K2SiO2(NH2)2 (space group P21/c); DFT-r2SCAN; m*_DOS (electrons) 0.48 m_e; CB effective density of states at 300 K 8.4e+18 cm⁻³; spacing of the two lowest CBs 1.47 eV; valence-band hole effective mass 16 m_e; mh* (DOS) 17 m_e; valence-band effective DOS at 300 K 1.8e+21 cm⁻³
hexagonal KAg₅S₃ (space group P6̄2c); DFT-r2SCAN; m*_DOS (electrons) 0.18 m_e; CB effective density of states at 300 K 1.9e+18 cm⁻³; spacing of the two lowest CBs 0.69 eV; valence-band hole effective mass 1.0 m_e; mh* (DOS) 1.8 m_e; valence-band effective DOS at 300 K 6e+19 cm⁻³
orthorhombic Mg(OH)F (space group P2₁2₁2₁); DFT-r2SCAN; m*_DOS (electrons) 0.48 m_e; CB effective density of states at 300 K 8.2e+18 cm⁻³; spacing of the two lowest CBs 3.83 eV; valence-band hole effective mass 5.0 m_e; mh* (DOS) 8.4 m_e; valence-band effective DOS at 300 K 6.1e+20 cm⁻³
KNa2Bi (space group Fm-3m); r2SCAN+rVV10; m*_DOS (electrons) 0.066 m_e; CB effective density of states at 300 K 4.2e+17 cm⁻³; spacing of the two lowest CBs 2.34 eV; valence-band hole effective mass 0.84 m_e; mh* (DOS) 1.6 m_e; valence-band effective DOS at 300 K 4.9e+19 cm⁻³
Na2LuMoO4(PO4) (space group Ibca); DFT-r2SCAN; m*_DOS (electrons) 5.2 m_e; CB effective density of states at 300 K 3e+20 cm⁻³; spacing of the two lowest CBs 0.00 eV; valence-band hole effective mass 12 m_e; mh* (DOS) 13 m_e; valence-band effective DOS at 300 K 1.2e+21 cm⁻³
CsCm2Br6 (space group P-31m); r2SCAN+rVV10; m*_DOS (electrons) 15 m_e; CB effective density of states at 300 K 1.4e+21 cm⁻³; gap to the next-higher conduction band in the same spin channel 0.05 eV; mh* (DOS) 21 m_e; valence-band effective DOS at 300 K 2.3e+21 cm⁻³
orthorhombic La₂MnSbO₇ (space group Imma); r2SCAN+U; m*_DOS (electrons) 0.64 m_e; CB effective density of states at 300 K 1.3e+19 cm⁻³; gap to the next-higher conduction band in the same spin channel 1.59 eV; energy distance to the bottom of the conduction band of opposite spin 2.08 eV; valence-band hole effective mass 1.8 m_e; mh* (DOS) 2.2 m_e
InMoSbO6 (space group P42nm); DFT-r2SCAN; m*_DOS (electrons) 5.0 m_e; CB effective density of states at 300 K 2.8e+20 cm⁻³; gap to the next-higher conduction band in the same spin channel 0.00 eV; valence-band hole effective mass 9.2 m_e; mh* (DOS) 9.5 m_e; valence-band effective DOS at 300 K 7.3e+20 cm⁻³
C14H20MnN2O14 (space group P-1); r2SCAN+U+rVV10; m*_DOS (electrons) 15 m_e; CB effective density of states at 300 K 1.5e+21 cm⁻³; gap to the next-higher conduction band in the same spin channel 0.06 eV; energy distance to the bottom of the conduction band of opposite spin 0.00 eV; mh* (DOS) 13 m_e; valence-band effective DOS at 300 K 1.2e+21 cm⁻³
monoclinic K₃PmTm₂O₆ (space group C2/m); DFT-r2SCAN; m*_DOS (electrons) 1.4 m_e; CB effective density of states at 300 K 4.1e+19 cm⁻³; spacing of the two lowest CBs 0.75 eV
orthorhombic Li₃AuSe₂ (space group Ibam); DFT-r2SCAN; m*_DOS (electrons) 0.62 m_e; CB effective density of states at 300 K 1.2e+19 cm⁻³; spacing of the two lowest CBs 0.36 eV; valence-band hole effective mass 0.78 m_e; mh* (DOS) 1.2 m_e; valence-band effective DOS at 300 K 3.3e+19 cm⁻³
rhombohedral NaLi₂SbCl₆ (space group R3); DFT-r2SCAN; m*_DOS (electrons) 1.4 m_e; CB effective density of states at 300 K 4.1e+19 cm⁻³; spacing of the two lowest CBs 0.37 eV; valence-band hole effective mass 6.3 m_e; mh* (DOS) 18 m_e; valence-band effective DOS at 300 K 1.9e+21 cm⁻³
EuZnAsH (space group P3m1); DFT-r2SCAN; m*_DOS (electrons) 0.39 m_e; CB effective density of states at 300 K 6e+18 cm⁻³; gap to the next-higher conduction band in the same spin channel 1.82 eV; energy distance to the bottom of the conduction band of opposite spin 0.03 eV; valence-band hole effective mass 0.93 m_e; mh* (DOS) 0.52 m_e
monoclinic Cu₂HgSiTeS₃ (space group Cm); DFT-r2SCAN; m*_DOS (electrons) 0.21 m_e; CB effective density of states at 300 K 2.4e+18 cm⁻³; spacing of the two lowest CBs 1.43 eV; valence-band hole effective mass 0.83 m_e; mh* (DOS) 2.3 m_e; valence-band effective DOS at 300 K 9e+19 cm⁻³
Sc3GaO6 (space group R-3); DFT-r2SCAN; m*_DOS (electrons) 6.5 m_e; CB effective density of states at 300 K 4.2e+20 cm⁻³; spacing of the two lowest CBs 0.10 eV; valence-band hole effective mass 3.6 m_e; mh* (DOS) 7.4 m_e; valence-band effective DOS at 300 K 5.1e+20 cm⁻³
monoclinic K₂PuSbTe₄ (space group P2/m); r2SCAN+rVV10; m*_DOS (electrons) 8.2 m_e; CB effective density of states at 300 K 5.9e+20 cm⁻³; gap to the next-higher conduction band in the same spin channel 0.00 eV; energy distance to the bottom of the conduction band of opposite spin 0.39 eV; valence-band hole effective mass 7.3 m_e; mh* (DOS) 4.0 m_e
tetragonal Pr₄SmN₅ (space group I4); DFT-r2SCAN; m*_DOS (electrons) 0.18 m_e; CB effective density of states at 300 K 1.9e+18 cm⁻³; spacing of the two lowest CBs 1.28 eV; valence-band hole effective mass 0.49 m_e; mh* (DOS) 2.0 m_e; valence-band effective DOS at 300 K 7.1e+19 cm⁻³
monoclinic C₈H₇N₃O₃ (space group Cc); r2SCAN+rVV10; m*_DOS (electrons) 16 m_e; CB effective density of states at 300 K 1.6e+21 cm⁻³; spacing of the two lowest CBs 0.00 eV; valence-band hole effective mass 3.6 m_e; mh* (DOS) 4.9 m_e; valence-band effective DOS at 300 K 2.7e+20 cm⁻³
trigonal RbPbTmBr₆ (space group P312); r2SCAN+rVV10; m*_DOS (electrons) 2.3 m_e; CB effective density of states at 300 K 8.9e+19 cm⁻³; spacing of the two lowest CBs 0.09 eV; valence-band hole effective mass 6.5 m_e; mh* (DOS) 6.8 m_e; valence-band effective DOS at 300 K 4.4e+20 cm⁻³
orthorhombic SrCa₂PbS₄ (space group Imma); r2SCAN+rVV10; m*_DOS (electrons) 0.63 m_e; CB effective density of states at 300 K 1.3e+19 cm⁻³; spacing of the two lowest CBs 0.01 eV; valence-band hole effective mass 0.90 m_e; mh* (DOS) 2.2 m_e; valence-band effective DOS at 300 K 8.1e+19 cm⁻³
RbPbYCl6 (space group P-31c); r2SCAN+rVV10; m*_DOS (electrons) 2.8 m_e; CB effective density of states at 300 K 1.2e+20 cm⁻³; spacing of the two lowest CBs 0.00 eV; valence-band hole effective mass 14 m_e; mh* (DOS) 19 m_e; valence-band effective DOS at 300 K 2.1e+21 cm⁻³
orthorhombic BaSrCdAs₂ (space group Cmc2₁); r2SCAN+rVV10; m*_DOS (electrons) 0.17 m_e; CB effective density of states at 300 K 1.7e+18 cm⁻³; spacing of the two lowest CBs 0.51 eV; valence-band hole effective mass 0.46 m_e; mh* (DOS) 0.52 m_e; valence-band effective DOS at 300 K 9.4e+18 cm⁻³
monoclinic Rb₂PbSn₂S₄ (space group C2/m); r2SCAN+rVV10; m*_DOS (electrons) 1.1 m_e; CB effective density of states at 300 K 3.1e+19 cm⁻³; spacing of the two lowest CBs 0.39 eV; valence-band hole effective mass 0.59 m_e; mh* (DOS) 2.9 m_e; valence-band effective DOS at 300 K 1.2e+20 cm⁻³
monoclinic Na₂PaUS₆ (space group P2₁/c); DFT-r2SCAN; m*_DOS (electrons) 8.5 m_e; CB effective density of states at 300 K 6.2e+20 cm⁻³; gap to the next-higher conduction band in the same spin channel 0.00 eV; mh* (DOS) 26 m_e; valence-band effective DOS at 300 K 3.4e+21 cm⁻³; splitting between the top valence band and the next same-spin band 0.00 eV
monoclinic Ti₁₇O₂₄N₆ (space group C2); r2SCAN+U; m*_DOS (electrons) 8.4 m_e; CB effective density of states at 300 K 6.1e+20 cm⁻³; gap to the next-higher conduction band in the same spin channel 0.00 eV; valence-band hole effective mass 9.9 m_e; mh* (DOS) 9.7 m_e; valence-band effective DOS at 300 K 7.6e+20 cm⁻³
tetragonal CaTiO₃ (space group I4/mcm); DFT-r2SCAN; m*_DOS (electrons) 4.8 m_e; CB effective density of states at 300 K 2.6e+20 cm⁻³; spacing of the two lowest CBs 0.00 eV; valence-band hole effective mass 2.1 m_e; mh* (DOS) 7.6 m_e; valence-band effective DOS at 300 K 5.3e+20 cm⁻³
monoclinic Cs₂Tl₂TeSe₂ (space group C2/m); r2SCAN+rVV10; m*_DOS (electrons) 1.1 m_e; CB effective density of states at 300 K 3e+19 cm⁻³; spacing of the two lowest CBs 1.63 eV; valence-band hole effective mass 0.97 m_e; mh* (DOS) 3.1 m_e; valence-band effective DOS at 300 K 1.4e+20 cm⁻³
LuHI2 (space group P63/mmc); r2SCAN+rVV10; m*_DOS (electrons) 3.1 m_e; CB effective density of states at 300 K 1.4e+20 cm⁻³; spacing of the two lowest CBs 0.48 eV; valence-band hole effective mass 0.94 m_e; mh* (DOS) 1.6 m_e; valence-band effective DOS at 300 K 5.1e+19 cm⁻³
cubic BeCr₂Se₄ (space group Fd3̄m); DFT-r2SCAN; m*_DOS (electrons) 1.7 m_e; CB effective density of states at 300 K 5.4e+19 cm⁻³; gap to the next-higher conduction band in the same spin channel 0.07 eV; valence-band hole effective mass 1.2 m_e; mh* (DOS) 2.1 m_e; valence-band effective DOS at 300 K 7.5e+19 cm⁻³
ZnMn3Cr8S16 (space group R3m); DFT-r2SCAN; m*_DOS (electrons) 1.8 m_e; CB effective density of states at 300 K 6e+19 cm⁻³; gap to the next-higher conduction band in the same spin channel 0.02 eV; energy distance to the bottom of the conduction band of opposite spin 0.03 eV; valence-band hole effective mass 1.0 m_e; mh* (DOS) 1.5 m_e
triclinic Li₄Co₃OF₁₁ (space group P1); r2SCAN+U; m*_DOS (electrons) 12 m_e; CB effective density of states at 300 K 1.1e+21 cm⁻³; gap to the next-higher conduction band in the same spin channel 0.25 eV; energy distance to the bottom of the conduction band of opposite spin 0.59 eV; valence-band hole effective mass 19 m_e; mh* (DOS) 11 m_e
RaAt2 (space group Fm-3m); r2SCAN+rVV10; m*_DOS (electrons) 0.22 m_e; CB effective density of states at 300 K 2.6e+18 cm⁻³; spacing of the two lowest CBs 1.13 eV; valence-band hole effective mass 0.68 m_e; mh* (DOS) 2.4 m_e; valence-band effective DOS at 300 K 9.6e+19 cm⁻³